crystal  symmetry  theory  result
CN  No. 187  MS-PBEl  cell volume (Z = 1) 12.15 Å³
CsRb2VO4  No. 121  r²SCAN  cell volume (16 atoms) 348.8 Å³; volume per atom 21.80 Å³
AgMgZn4  No. 174  r²SCAN  cell volume 92.92 Å³; number of atoms in the cell 6
MgZn2O3  No. 164  GGA-PBEsol  cell volume 57.50 Å³; number of atoms in the cell 6; volume per atom 9.583 Å³
corundum-type vanadium sesquioxide  No. 167  PET-OMat-S (machine-learned potential)  cell volume (hexagonal axes) 321.7 Å³; number of atoms in the cell 30
Pb2HfZr5O14  No. 6  r²SCAN  cell volume 325.1 Å³; number of atoms in the cell 22; volume per atom 14.78 Å³
molybdenum dinitride  No. 194  PET-OMAD-S (machine-learned potential)  cell volume (6 atoms) 55.77 Å³
SrCuO2  No. 63  PET-OMAD-S (machine-learned potential)  cell volume (16 atoms) 224.5 Å³